DFT results

r²SCAN gives La5Sn2As [I4/mcm] an energy above the ground-state hull of 125 meV per atom, a cohesive energy E_c of 4.52 eV atom⁻¹, a DOS(E_F) of 0.82 per eV per atom, a Sommerfeld constant without mass enhancement of 15.44 mJ/(mol K²), a mass density of 6.65 g/cm^3 and a formation enthalpy with spin-orbit coupling of -0.891 eV atom⁻¹. r²SCAN gives Mn2Rh3Si [Cmmm] an energy above the ground-state hull of 0.0 meV per atom, a cohesive energy E_c of 5.25 eV atom⁻¹, a DOS(E_F) of 0.23 per eV per atom, a Sommerfeld constant without mass enhancement of 3.18 mJ/(mol K²) and a mass density of 9.16 g/cm^3. r²SCAN predicts that Y2PdSn3 [Cm] has an energy above the ground-state hull of 85 meV per atom, a cohesive energy E_c of 4.42 eV atom⁻¹, a DOS(E_F) of 0.59 per eV per atom, a Sommerfeld constant without mass enhancement of 8.28 mJ/(mol K²), a mass density of 7.32 g/cm^3 and a formation enthalpy with spin-orbit coupling of -0.728 eV atom⁻¹. r²SCAN gives Nb6VSn [Pm-3] an energy above the ground-state hull of 6 meV per atom, a cohesive energy E_c of 5.94 eV atom⁻¹, a DOS(E_F) of 0.67 per eV per atom, a Sommerfeld constant without mass enhancement of 12.64 mJ/(mol K²), a mass density of 8.41 g/cm^3 and a formation enthalpy with spin-orbit coupling of -0.124 eV atom⁻¹. r²SCAN predicts that Cu2AlSe2S [Cc] has an energy above the ground-state hull of 18 meV per atom, a cohesive energy E_c of 3.86 eV atom⁻¹, a DOS(E_F) of 0.53 per eV per atom, a Sommerfeld constant without mass enhancement of 7.50 mJ/(mol K²) and a mass density of 4.73 g/cm^3. r²SCAN predicts that SrRh2Al2 [P4/nmm] has an energy above the ground-state hull of 146 meV per atom, a cohesive energy E_c of 4.76 eV atom⁻¹, a DOS(E_F) of 0.42 per eV per atom, a Sommerfeld constant without mass enhancement of 4.95 mJ/(mol K²) and a mass density of 6.06 g/cm^3. r²SCAN gives RuRhPt6 [C2/m] an energy above the ground-state hull of 16 meV per atom, a cohesive energy E_c of 5.73 eV atom⁻¹, a DOS(E_F) of 1.31 per eV per atom, a Sommerfeld constant without mass enhancement of 24.72 mJ/(mol K²), a mass density of 19.12 g/cm^3 and a formation enthalpy with spin-orbit coupling of -0.005 eV atom⁻¹. r²SCAN gives La5Zn2Ge [I4/mcm] an energy above the ground-state hull of 42 meV per atom, a cohesive energy E_c of 3.73 eV atom⁻¹, a DOS(E_F) of 0.97 per eV per atom, a Sommerfeld constant without mass enhancement of 18.32 mJ/(mol K²) and a mass density of 6.33 g/cm^3. r²SCAN gives Sc2InAl [P4/mmm] an energy above the ground-state hull of 9 meV per atom, a cohesive energy E_c of 4.02 eV atom⁻¹, a DOS(E_F) of 0.54 per eV per atom, a Sommerfeld constant without mass enhancement of 5.12 mJ/(mol K²) and a mass density of 4.62 g/cm^3. r²SCAN predicts that CaLaY2 [R3m] has an energy above the ground-state hull of 57 meV per atom, a cohesive energy E_c of 3.51 eV atom⁻¹, a DOS(E_F) of 1.02 per eV per atom, a Sommerfeld constant without mass enhancement of 9.56 mJ/(mol K²) and a mass density of 4.02 g/cm^3. r²SCAN gives CaMg14Ti [P-6m2] an energy above the ground-state hull of 82 meV per atom, a cohesive energy E_c of 1.86 eV atom⁻¹, a DOS(E_F) of 0.52 per eV per atom, a Sommerfeld constant without mass enhancement of 19.7 mJ/(mol K²) and a mass density of 1.91 g/cm^3. r²SCAN+rVV10 predicts that La2ZnSnBi3 [P-4m2] has an energy above the ground-state hull of 46 meV per atom, a cohesive energy E_c of 3.76 eV atom⁻¹, a DOS(E_F) of 0.41 per eV per atom, a Sommerfeld constant without mass enhancement of 6.72 mJ/(mol K²), a mass density of 8.66 g/cm^3 and a formation enthalpy with spin-orbit coupling of -0.721 eV atom⁻¹. r²SCAN gives Co2Sb3 [R-3c] an energy above the ground-state hull of 97 meV per atom, a cohesive energy E_c of 3.43 eV atom⁻¹, a DOS(E_F) of 0.54 per eV per atom, a Sommerfeld constant without mass enhancement of 6.35 mJ/(mol K²), a mass density of 8.39 g/cm^3 and a formation enthalpy with spin-orbit coupling of -0.013 eV atom⁻¹. r²SCAN predicts that La2Mg3Pd2 [C2/m] has an energy above the ground-state hull of 29 meV per atom, a cohesive energy E_c of 3.59 eV atom⁻¹, a DOS(E_F) of 0.60 per eV per atom, a Sommerfeld constant without mass enhancement of 9.87 mJ/(mol K²) and a mass density of 5.59 g/cm^3. r²SCAN gives Sc2Ni2Ge [C2/c] an energy above the ground-state hull of 45 meV per atom, a cohesive energy E_c of 4.91 eV atom⁻¹, a DOS(E_F) of 0.59 per eV per atom, a Sommerfeld constant without mass enhancement of 6.95 mJ/(mol K²) and a mass density of 5.96 g/cm^3. r²SCAN predicts that Ca2In4Sn3 [C2/m] has an energy above the ground-state hull of 109 meV per atom, a cohesive energy E_c of 2.90 eV atom⁻¹, a DOS(E_F) of 0.51 per eV per atom, a Sommerfeld constant without mass enhancement of 10.80 mJ/(mol K²), a mass density of 6.14 g/cm^3 and a formation enthalpy with spin-orbit coupling of -0.288 eV atom⁻¹. r²SCAN predicts that La3Ir2 [R-3] has an energy above the ground-state hull of 10 meV per atom, a cohesive energy E_c of 5.94 eV atom⁻¹, a DOS(E_F) of 0.80 per eV per atom, a Sommerfeld constant without mass enhancement of 9.35 mJ/(mol K²), a mass density of 9.97 g/cm^3 and a formation enthalpy with spin-orbit coupling of -0.709 eV atom⁻¹. r²SCAN predicts that V2Mn4GeSi [P4/mmm] has an energy above the ground-state hull of 30 meV per atom, a cohesive energy E_c of 4.15 eV atom⁻¹, a DOS(E_F) of 0.33 per eV per atom, a Sommerfeld constant without mass enhancement of 6.32 mJ/(mol K²) and a mass density of 6.51 g/cm^3. r²SCAN predicts that Y2Ti2GeSi [P4mm] has an energy above the ground-state hull of 0.0 meV per atom, a cohesive energy E_c of 5.14 eV atom⁻¹, a DOS(E_F) of 0.30 per eV per atom, a Sommerfeld constant without mass enhancement of 4.20 mJ/(mol K²) and a mass density of 4.96 g/cm^3. r²SCAN predicts that LaMgAuGa2 [Imm2] has an energy above the ground-state hull of 40 meV per atom, a cohesive energy E_c of 3.64 eV atom⁻¹, a DOS(E_F) of 0.41 per eV per atom, a Sommerfeld constant without mass enhancement of 4.75 mJ/(mol K²), a mass density of 7.72 g/cm^3 and a formation enthalpy with spin-orbit coupling of -0.709 eV atom⁻¹. r²SCAN predicts that ScCuGa [C2/m] has an energy above the ground-state hull of 34 meV per atom, a cohesive energy E_c of 4.11 eV atom⁻¹, a DOS(E_F) of 0.38 per eV per atom, a Sommerfeld constant without mass enhancement of 2.67 mJ/(mol K²) and a mass density of 6.01 g/cm^3. r²SCAN gives SrMgInAl2 [Imm2] an energy above the ground-state hull of 17 meV per atom, a cohesive energy E_c of 2.92 eV atom⁻¹, a DOS(E_F) of 0.25 per eV per atom, a Sommerfeld constant without mass enhancement of 2.90 mJ/(mol K²) and a mass density of 3.75 g/cm^3. r²SCAN+rVV10 gives La4Bi2N2Se [C2/m] an energy above the ground-state hull of 51 meV per atom, a cohesive energy E_c of 5.38 eV atom⁻¹, a DOS(E_F) of 0.23 per eV per atom, a Sommerfeld constant without mass enhancement of 4.86 mJ/(mol K²), a mass density of 6.75 g/cm^3 and a formation enthalpy with spin-orbit coupling of -1.575 eV atom⁻¹. r²SCAN gives TiTaMo6 [Amm2] an energy above the ground-state hull of 34 meV per atom, a cohesive energy E_c of 5.92 eV atom⁻¹, a DOS(E_F) of 0.55 per eV per atom, a Sommerfeld constant without mass enhancement of 10.32 mJ/(mol K²), a mass density of 10.53 g/cm^3 and a formation enthalpy with spin-orbit coupling of -0.121 eV atom⁻¹.